Simulation summary

compound; symmetry; case; functional; remark; result
Ga3N3Y2Zr4; C2/c; -; r²SCAN; -; "states at the Fermi level per eV per atom of its element (Y 4d) 0.46; states at the Fermi level per eV per atom of its element (Zr 4d) 0.53; states at the Fermi level per eV per atom of its element (Ga 4s) 0.052; states at the Fermi level per eV per atom of its element (Ga 4p) 0.21; states at the Fermi level per eV per atom of its element (N 2p) 0.073"
Ga2ScSn; P4/mmm; -; r²SCAN; -; "interband ε2 (3 eV) 15; interband ε2 (5 eV) 7.9"
CoPt8; I4/mmm; -; PBEsol; -; "electron phonon coupling lambda (carriers by spin, minority) 0.49; transport electron phonon coupling (carriers by spin, minority) 0.54"
Ni4Sb3SnSr2; P-4m2; -; r²SCAN; -; "mean Bader charge (Sr) 1.38 e; mean Bader charge (Ni) -0.38 e; mean Bader charge (Sn) 0.03 e; mean Bader charge (Sb) -0.42 e"
LaZr2Sn; Cmcm; -; r²SCAN; -; "sizes of spin moments (with spin-orbit coupling, La) 0.19 μB; net spin moment (with spin-orbit coupling) 0.52 μB per formula unit"
Ba2F9Mg2Rb; R3m; -; r²SCAN shifted to the HSE06 gap; -; "refractive index at long wavelengths 1.51; electronic permittivity 2.27; refractive index at 589 nm 1.51; birefringence at long wavelengths 0.002; birefringence at 589 nm 0.002; Abbe number 100"
CuGeHf2; P2_1/m; neutral V(Cu) center, Cu-rich conditions; r²SCAN; -; "unrelaxed formation energy 1.63 eV; change of net moment 0.0 μB"
Ni6SnZn; P-6m2; -; r²SCAN; -; "shear modulus 75.0 GPa; Young's modulus 198 GPa; Poisson ratio 0.32; density 9.38 g/cm³; hydrostatic bulk modulus 184 GPa; universal anisotropy index 0.19"
Ge4Ir; Ccce; -; r²SCAN; -; volume 17.3 Å³/atom
Au2MgNiO6; C2/c; -; HSE06; -; calculated gap of one spin 3.21 eV
Ba8S4Se3; C2/m; -; r²SCAN+rVV10; metallic, and in good metals electrons carry most of the heat; "bulk over shear modulus 1.73; longitudinal sound speed 3.87 km/s; transverse sound speed 2.21 km/s; mean sound speed 2.46 km/s; Debye temperature 221 K; minimum lattice thermal conductivity 0.42 W/(m K)"
Er7FeI12; R-3; -; r²SCAN+rVV10 shifted to the HSE06 gap; -; "refractive index at 589 nm (across c) 2.83; refractive index at 589 nm (along c) 2.77"
ClO10P3Sr3; Pnma; -; r²SCAN + SOC; -; "valence spin splitting 0.00 meV; valence spin splitting coefficient α 0.00 eV Å; conduction spin splitting 0.00 meV; conduction spin splitting coefficient α 0.00 eV Å"
Mo2O8Zr; C2/c; -; r²SCAN+rVV10; -; "electrons' distance to the next band at their edge 0.23 eV; holes' least distance to the next band, among the states near their edge 0.00 eV; hole mass in the lightest direction 2.30 mₑ; hole mass in the heaviest direction 5.66 mₑ; distance from the holes' edge to the other spin's 0.00 eV; holes' distance to the next band at their edge 0.06 eV"
Ta(110)–1L-WSi2N4 interface; -; -; r²SCAN+rVV10; -; "unrelaxed work of separation 0.360 J/m²; spacing 3.661 Å; work function of the contact 4.951 eV; change of vacuum level on adding the sheet -0.835 eV"
C10H6O6; C2/c; at 1.5 gigapascals; HSE06+D3(BJ); without LO-TO splitting; top optical phonon 3334 cm-1
YAl3O6; C2/c; -; r²SCAN+U ΔSCF, scaled to measurement; -; estimated energy of Ce³⁺'s lowest 4f-5d absorption 3.35 eV
AlCuMg2Se4; I-42m; Li(Mg) center; HSE06; -; "transition level above valence band (0/-1) 0.43 eV; transition level below conduction band (0/-1) 2.28 eV"
O20Sn9Ti; C2/m; conduction electrons; HSE06 + SOC; -; highest power factor over relaxation time (with a coefficient of at least 100 microvolt per K, 600 K) 6.0 ×10¹⁰ W/(m K² s)
BiNi2Te3; C2/m; -; r²SCAN+rVV10; -; "states at the Fermi level per eV per atom of its element (Bi 6s) 0.015; states at the Fermi level per eV per atom of its element (Bi 6p) 0.31; states at the Fermi level per eV per atom of its element (Ni 3d) 0.32; states at the Fermi level per eV per atom of its element (Te 5s) 0.018; states at the Fermi level per eV per atom of its element (Te 5p) 0.34"
Ag2BiLaS4; P2/m; -; r²SCAN; -; "elastic constant (C44) 16.9 GPa; elastic constant (C55) 12.9 GPa; elastic constant (C66) 15.0 GPa; elastic constant (C15) 2.6 GPa; elastic constant (C25) -7.0 GPa; elastic constant (C35) -5.7 GPa"
YB4(110)/As2Te3(100) Schottky contact; -; -; r²SCAN+rVV10 with HSE06 band edges; this method failed a lab check: a barrier's change between two metals on one substrate; "electron barrier 0.24 eV; hole barrier 0.42 eV"
ordered Ba0.25Ca0.75S; P4/mmm; -; r²SCAN+rVV10; -; "field gradient Vzz (Ba) 7.50 ×10²¹ V/m²; field gradient's asymmetry (Ba) 0.00; quadrupole coupling size (Ba) 42.8 MHz; highest NQR line (Ba) 21.4 MHz"
Ag3Au4In2; C2/m; -; r²SCAN; -; resistivity times mean free path along worst axis 11.3 ×10⁻¹⁶ Ω m²